Calculated properties

| Formula | Symmetry | Case | Theory | Remark | Result |
|---|---|---|---|---|---|
| Ag<sub>2</sub>CdS<sub>2</sub>Se<sub>2</sub>Si | #5 | - | r2SCAN with spin–orbit coupling | The undoped crystal's own electrons and holes change the coefficient by 10 μV/K or more up to 10¹⁸ per cm³ at 900 K, and the second set's often at heavier doping and lower temperature too. Those values hang on the gap, and on giving electrons and holes the same relaxation time. r2SCAN usually makes a gap too narrow. HSE06 gives these bands a gap of 1.70 eV | intrinsic Seebeck coefficient along the direction of highest electrical conductivity at 600 K -563 μV/K; intrinsic Seebeck coefficient along the direction of highest electrical conductivity at 900 K -406 μV/K; thermoelectric power of the undoped crystal along its second-best conducting axis at 600 K -579 μV/K; thermoelectric power of the undoped crystal along its second-best conducting axis at 900 K -414 μV/K; 600 K undoped thermopower along the axis of third-highest σ -887 μV/K; 900 K undoped thermopower along the axis of third-highest σ -574 μV/K |
| 4H SiC(10-10) covered by rhombohedral CaSnF<sub>6</sub>(01-12) | - | - | r2SCAN+rVV10 with HSE06 band edges | - | hole barrier from CaSnF<sub>6</sub> into SiC -4.65 eV; electron barrier from SiC into CaSnF<sub>6</sub> 0.18 eV |
| Ge<sub>1−x</sub>Sn<sub>x</sub> (x = 0.125)/Si<sub>1−x</sub>Ge<sub>x</sub> (x = 0.34375) heterojunction, pseudomorphic on Si<sub>0.5</sub>Ge<sub>0.5</sub>(001) | - | - | HSE06 with spin–orbit coupling | - | electron barrier from Ge<sub>0.875</sub>Sn<sub>0.125</sub> into Si<sub>0.65625</sub>Ge<sub>0.34375</sub> -0.250 eV; hole barrier from Ge<sub>0.875</sub>Sn<sub>0.125</sub> into Si<sub>0.65625</sub>Ge<sub>0.34375</sub> 0.872 eV; theoretical band gap E<sub>g</sub> of Si<sub>0.65625</sub>Ge<sub>0.34375</sub> 0.916 eV |
| SrCrF5 | C2/c | - | r2SCAN+U | - | avg. spin mag. moment per Cr (own + induced) 3 μ_B |
| ordered Al<sub>2</sub>SiSe<sub>0.5</sub>S<sub>0.5</sub> | #1 | - | DFT-PBEsol | - | volume 22.5 Å3/atom |
| Ba<sub>x</sub>Ca<sub>1−x</sub>HfO<sub>3</sub> (x = 0.5)/BaZr<sub>x</sub>Ti<sub>1−x</sub>O<sub>3</sub> (x = 0.75) heterojunction, pseudomorphic on BaZr<sub>0.75</sub>Ti<sub>0.25</sub>O<sub>3</sub>(001) | - | - | a dielectric-dependent hybrid with spin–orbit coupling | this method failed a lab check: barrier for electrons | electron barrier from Ba<sub>0.5</sub>Ca<sub>0.5</sub>HfO<sub>3</sub> into BaZr<sub>0.75</sub>Ti<sub>0.25</sub>O<sub>3</sub> -1.484 eV |
| CsGdO2 | R-3m | - | DFT (r2SCAN) | - | Bader partial charge averaged over Cs sites 0.79 e; Bader partial charge averaged over Gd sites 2.09 e; Bader partial charge averaged over O sites -1.44 e |
| NpFeMgO6 | P-31c, #163 | iron-57 Mössbauer spectra | DFT (r2SCAN) | - | iron isomer shift referenced to α-Fe foil 0.55 mm/s; Mössbauer quadrupole splitting of iron -0.01 mm/s; V<sub>zz</sub>(Fe) -0.057 ×10²¹ V/m²; η of the EFG at Fe 0.85; spin magnetization integrated over the Fe atomic sphere 3.93 μ_B |
| intermetallic Fe<sub>6</sub>CoNi | #187 | - | MACE-MPA-0 (machine-learned potential) | - | formation energy 0.10 eV per atom |
| strontium tin arsenide Sr<sub>5</sub>Sn<sub>2</sub>As<sub>6</sub> | #55 | - | r2SCAN+rVV10 | - | Sr-projected mean phonon frequency 109 cm⁻¹; Sn-projected mean phonon frequency 132 cm⁻¹; As-projected mean phonon frequency 138 cm⁻¹ |
| intermetallic PtAgAu | #12 | - | DFT (r2SCAN) | - | platinum 5d density of states at the Fermi energy per eV per platinum atom 0.66; silver 4d density of states at the Fermi energy per eV per silver atom 0.048; gold 5d density of states at the Fermi energy per eV per gold atom 0.13 |
| In<sub>2</sub>O<sub>6</sub>Te | #136 | - | hybrid DFT (HSE06) | - | theoretical band-gap energy 2.45 eV |
| intermetallic IrRh | #59 | - | hybrid DFT (HSE06) | doubtful | avg. Fermi velocity v<sub>F</sub> 6.015 10⁵ m/s |
| NbW2Mo4 | Fmmm | (100) surface, 6.3 Å film | DFT-PBEsol | - | work function Φ 4.06 eV |
| strontium calcium cadmium fluoride SrCa<sub>2</sub>CdF<sub>8</sub> | #47 | - | DFT (r2SCAN) | - | volume 14.0 Å3/atom |
| YbCuBi | P63/mmc | - | DFT (r2SCAN) | - | unscreened plasma frequency 2.07 eV; rms Fermi velocity ⟨v_F²⟩^(1/2) 4.13 ×10⁵ m/s; product of electrical resistivity ρ and carrier mean free path λ 53.7 ×10⁻¹⁶ Ω m²; smallest intraband plasma frequency 1.18 eV; plasma frequency along the direction where it is highest 2.40 eV; resistivity–mean free path product along the best axis 42.9 ×10⁻¹⁶ Ω m² |
| BrClCsCu<sub>2</sub>I | #11 | - | r2SCAN+rVV10 | - | bulk elastic modulus 19 GPa |
| Ca<sub>2</sub>P<sub>2</sub>Se<sub>6</sub> | #14 | (010) face | DFT (r2SCAN) | - | surface energy γ 0.30 J/m² |
| chalcopyrite AgAlTe<sub>2</sub>(110) covered by tetragonal MgF<sub>2</sub>(100) | - | - | r2SCAN+rVV10 with HSE06 band edges | - | hole barrier from MgF<sub>2</sub> into AgAlTe<sub>2</sub> -6.01 eV; electron barrier from AgAlTe<sub>2</sub> into MgF<sub>2</sub> 1.66 eV |
| Ta3Mo5 | Imm2 | at 4 GPa | EAM (force field) | - | volume 16.1 Å3/atom |
| chalcopyrite InLiSe<sub>2</sub> | - | - | r2SCAN+rVV10 | - | F<sub>vib</sub>(50 K) 33 meV per atom; F<sub>vib</sub>(100 K) 28 meV per atom; F<sub>vib</sub>(200 K) 7 meV per atom; F<sub>vib</sub>(298 K) -25 meV per atom; F<sub>vib</sub>(600 K) -163 meV per atom; F<sub>vib</sub>(1000 K) -406 meV per atom |
| 4H-SiC | P63mc | Si on C's site next to vanadium (V, which isn't a vacancy) on Si's site | hybrid DFT (HSE06) | - | (3+/2+) triple donor level above the valence band 0.17 eV; (3+/2+) triple donor level below the conduction band 2.97 eV; (2+/+) double donor level above the valence band 0.72 eV; (2+/+) double donor level below the conduction band 2.42 eV; (+/0) donor level above the valence band 1.36 eV; donor ionization energy (+/0) 1.78 eV |
| barium antimonide Ba<sub>5</sub>Sb<sub>4</sub> | #64 | - | r2SCAN+rVV10 | - | Bader partial charge averaged over Ba sites 1.27 e; Bader partial charge averaged over Sb sites -1.58 e |
| ordered ScI<sub>1.5</sub>Cl<sub>0.5</sub> | #12 | - | r2SCAN+rVV10 | - | formation energy -1.53 eV per atom |